Computed values

Formula, Symmetry, System, Method, Remark, Result
monoclinic C4H6PtS6, P21/c, -, r2SCAN+rVV10, -, E above hull 102 meV atom⁻¹; cohesive energy (E_coh) 4.17 eV per atom; crystallographic density Dx 2.98 g/cm³; energy of formation including the spin-orbit interaction -0.086 eV per atom
monoclinic Ti3Zr2Si4, P21/c, -, r2SCAN, -, crystallographic density Dx 4.99 g/cm³; E_hull (compound itself excluded from the hull) -76 meV atom⁻¹; cohesive energy (E_coh) 5.86 eV per atom; DOS at EF 0.56 per eV per atom
cubic GaP(110) covered by monoclinic SrBi2O4(100), -, -, r2SCAN+rVV10, -, ideal work of separation 0.366 J/m2; shortest interatomic distance across the interface 1.90 Å; interface dipole potential -1.34 eV
cubic Mg2Pb (magnesium plumbide), Fm-3m, -, r2SCAN, -, number of electrons in occupied 6s states per Pb atom 1.8; VBM-referenced center of mass of the occupied Pb 6s partial DOS -9.40 eV; number of electrons in occupied 6p states per Pb atom 4.6; VBM-referenced center of mass of the occupied Pb 6p partial DOS -2.52 eV
hexagonal CuKTe, P63/mmc, -, r2SCAN, -, crystallographic density Dx 4.45 g/cm³; E_hull (compound itself excluded from the hull) -4 meV atom⁻¹; cohesive energy (E_coh) 3.04 eV per atom
tetragonal ordered Sr0.75Ca0.25Br2, I4/mmm, -, PBEsol, -, total (electronic + ionic) dielectric constant 9.3
NaLi2Zr3Rh3Sn3, Imm2, at 12 GPa, HISS, -, lowest Γ-point phonon frequency excluding acoustic modes (imaginary reported as negative) 117.3 cm-1
tetragonal GaZn2BaP, I4mm, -, r2SCAN, -, mean atoms-in-molecules (AIM) charge on Ba 1.25 e; mean atoms-in-molecules (AIM) charge on Zn 0.10 e; mean atoms-in-molecules (AIM) charge on Ga -0.25 e; mean atoms-in-molecules (AIM) charge on P -1.21 e
hexagonal Ru(0001) covered by cubic HfO2(111) (distorted by relaxation), -, -, r2SCAN+rVV10, this method missed its lab check, out-of-plane high-frequency dielectric constant of the film 4.82
triclinic CaFe4P4O16, P1, -, r2SCAN+U, -, electron density-of-states effective mass 15 m_e; effective density of states at the conduction band edge at 300 K 1.4e+21 per cm³; ΔE to next CB (same spin) 0.03 eV; energy distance to the bottom of the conduction band of opposite spin 0.06 eV; hole density-of-states effective mass 17 m_e; Nv at 300 K 1.7e+21 per cm³
orthorhombic AgNa4F5, Immm, "Cl_F, 2d position, fractional coordinates 0.5, 0, 0.5, optimal growth conditions for forming this defect", r2SCAN with HSE06 band edges, -, "defect formation energy ΔHD,q (q = 0, EF = EV) 1.20 eV"
NbNi3Pt4, I4/mmm, -, r2SCAN, -, elastic shear modulus 101 GPa; Young's modulus 266 GPa; Poisson's ratio 0.31; crystallographic density Dx 15.7 g/cm³; bulk modulus under hydrostatic loading 235 GPa; universal anisotropy index A^U 0.40
orthorhombic TaScB3, Cmcm, -, r2SCAN, -, ρλ figure of merit along the worst transport axis 19.7 ×10⁻¹⁶ Ω m²
paracostibite (cobalt antimony sulfide), -, F_S, r2SCAN with HSE06 band edges, -, unpaired electron count at charge +1 0.00; unpaired electron count at charge 0 1; unpaired electron count at charge -1 2
cubic CaF2(110) on a pyrochlore-type La2Zr2O7(110) substrate, -, -, r2SCAN+rVV10 with HSE06 band edges, -, ΔEv (film relative to the substrate) -2.39 eV; ΔEc (film relative to the substrate) 1.56 eV
ScIn2AlN4, R-3m, -, PBEsol, -, unit-cell parameter a 3.167 Å; lattice constant c 30.91 Å
Sc4AsTe3, Cmmm, -, "Eliashberg theory (on r2SCAN's linear response, with PBEsol's spin-orbit correction)", -, "γ (r2SCAN, with SOC correction if any) 13.83 mJ/(mol K²); anisotropic Eliashberg Tc (r2SCAN, with any spin-orbit correction) 0.0 K; λ 0.31; r2SCAN superconducting transition temperature from isotropic Eliashberg theory including any spin-orbit correction 0.0 K; λep⟨(ħω)²⟩ in r²SCAN, including any correction for spin–orbit coupling 107 meV²; Allen-Dynes logarithmic average frequency ωln (r2SCAN, any SOC correction included) 15.5 meV"
Pm-3m TiIr3(110) on Imma MgB7(001), -, -, r2SCAN+rVV10 with HSE06 band edges, this method failed a lab check: a barrier's change between two metals on one substrate, electron barrier height 0.99 eV; hole barrier height 1.16 eV
2H-copper gallium oxide, -, conduction electrons, r2SCAN+SOC, -, thermopower S with 1e+18 carriers/cm³ at 600 K -492 uV/K; thermopower S with 1e+19 carriers/cm³ at 600 K -297 uV/K; thermopower S with 1e+20 carriers/cm³ at 600 K -126 uV/K
cubic AuNi4Sc, F-43m, -, r2SCAN, -, "unsigned on-site spin magnetic moment (Ni, w/ SOC) 0.28 Bohr magnetons; spin contribution to the total magnetic moment with SOC 0.89 μB per formula unit"
tetragonal VHf4C2N3, I4mm, -, SevenNet-l3i5 (machine-learned potential), -, bulk modulus 230 GPa
CuIn2, Fm-3m, -, r2SCAN, -, unscreened plasma frequency 8.5 eV; Fermi-surface rms of the electron group velocity 1.35 ×10⁶ m/s; logarithmic average phonon frequency ω_log 12 meV; α²F(ω)/ω-weighted RMS phonon energy 14 meV; λ⟨ω²⟩ 61 meV²; λ-weighted median phonon energy 12 meV
monoclinic gallia, -, nearest-neighbor Li_Ga–Sn_Ga pair, r2SCAN, -, transition level ε(2+/+) measured from the VBM -0.06 eV; transition level ε(+/0) measured from the VBM 0.26 eV; acceptor ionization energy (0/-) 0.46 eV
triclinic Y3La3Ca, P-1, -, r2SCAN, -, volume 36.8 Å3/atom
cubic SnCuNiSc, F-43m, -, r2SCAN, -, imaginary part of the interband dielectric function at 0.5 eV 21; imaginary part of the interband dielectric function at 0.75 eV 21; imaginary part of the interband dielectric function at 1 eV 15; imaginary part of the interband dielectric function at 1.25 eV 28; imaginary part of the interband dielectric function at 1.5 eV 24; imaginary part of the interband dielectric function at 2 eV 23
triclinic PuNiBaS4, P-1, -, HSE06, -, calculated VBM–CBM gap 0.76 eV
monoclinic V2Rh3O10, P21/c, "double counting: following, bands: r2scan, kelvin: 600", r2SCAN+DMFT at 600 K, -, "DMFT magnetic-ion character of the band-edge states (lesser of the two edge values, 0 if there is no gap or a broad band defines it) 0.00 %"
monoclinic SnIn3Pt2Ba2, Cm, -, r2SCAN, -, "plasma energy 3.57 eV; √⟨v_F²⟩ 5.02 ×10⁵ m/s; bulk resistivity × electron mean free path 20.7 ×10⁻¹⁶ Ω m²; ωp,min 3.07 eV; plasma frequency along the direction where it is highest 4.09 eV; electrical resistivity times electron mean free path (ρ·λ) for transport along the best axis 16.3 ×10⁻¹⁶ Ω m²"
trigonal SiO2(10-10) on a palmierite-type Sr3V2O8(0001) substrate, -, -, r2SCAN+rVV10 with HSE06 band edges, -, ΔEv (film relative to the substrate) -0.622 eV; ΔEc (film relative to the substrate) 2.01 eV
a-Si0.25Se0.61S0.14, -, -, r2SCAN+rVV10, a learned potential made the glass, dens. 3.218 g/cm³; Young's modulus 12.5 GPa; ⟨CN⟩ 2.50; average distance between bonded atoms 2.270 Å; energy of formation -0.335 eV per atom
cubic ordered CsBa0.5Sr0.5F3, Fm-3m, -, PBEsol, doubtful, directional harmonic mean hole mass ⟨1/mh*⟩⁻¹ 1.380 m_e
Ba3Ga2Si3, Cmcm, -, r2SCAN, -, CIE 1976 lightness 74; CIE 1976 a* coordinate -1; b* -2; CIELAB chroma 2